First-principles data

Ac1 Br5 Cs2 [P2_1/m, no. 11]
functional: r2SCAN+rVV10
total spin moment per formula unit: 0.00 μB

Co2 Sb1 Si1 Y1 [I4mm, no. 107]
functional: HSE06
remark: another spin order may be lower
total spin moment per formula unit: 3.04 μB

Co4 Fe1 Zr1 [F-43m, no. 216]
functional: HSE06
total spin moment per formula unit: 8.79 μB

Ga1 Ge1 N3 Sr1 [P2_1, no. 4]
functional: r2SCAN
total spin moment per formula unit: 0.00 μB

CdCl2-type cobalt dichloride
functional: HSE06
remark: other calculations of this phase find no net moment
total spin moment per formula unit: 3.0 μB

Cs4 Ge1 H4 N2 O3 [P2_1/c, no. 14]
functional: r2SCAN
total spin moment per formula unit: 0.00 μB

Gd2 Ni1 O6 Pt1 [P2_1/c, no. 14]
functional: PBE+U
total spin moment per formula unit: 16.0 μB

Co2 Ir1 Nb1 [Ama2, no. 40]
functional: r2SCAN
total spin moment per formula unit: 0.00 μB

As4 Ni2 Rb1 [I4/mmm, no. 139]
functional: r2SCAN+rVV10
total spin moment per formula unit: 0.00 μB

barium gadolinium niobate double perovskite [I4/m, no. 87]
functional: r2SCAN
remark: the magnetic order is undecided
total spin moment per formula unit: 7.0 μB

PbThTe [I4/mmm]
functional: PBEsol
total spin moment per formula unit: 0.00 μB

Sn2TeSe [Pmc21]
functional: r2SCAN+rVV10
total spin moment per formula unit: 0.00 μB

In6 S6 Sc1 Se2 [Fm-3m, no. 225]
functional: r2SCAN
total spin moment per formula unit: 0.00 μB

N4 Ti3 Zr1 [Pm-3m, no. 221]
functional: r2SCAN+rVV10
total spin moment per formula unit: 0.00 μB

InP3 [R-3m]
functional: r2SCAN
total spin moment per formula unit: 0.00 μB

Fe1 Ge3 La1 [I4mm, no. 107]
functional: r2SCAN
total spin moment per formula unit: 1.16 μB

Co1 Cu6 F12 [P-1, no. 2]
functional: r2SCAN+U
total spin moment per formula unit: 1.00 μB

half-Heusler MnCoSb [F-43m]
functional: revPBE
total spin moment per formula unit: 3.01 μB

rhodium orthovanadate [P2/c, no. 13]
functional: r2SCAN
total spin moment per formula unit: 0.00 μB

ThRh3C [Pm-3m]
functional: r2SCAN
total spin moment per formula unit: 0.00 μB

CdSnP8 [P1]
functional: r2SCAN
total spin moment per formula unit: 0.00 μB

Ca5Al2Si3O14 [C2/c]
functional: r2SCAN
total spin moment per formula unit: 0.00 μB

Co1 Ni1 Sb6 [C2/m, no. 12]
functional: r2SCAN
total spin moment per formula unit: 0.00 μB

TlAgS [Pbca]
functional: r2SCAN
total spin moment per formula unit: 0.00 μB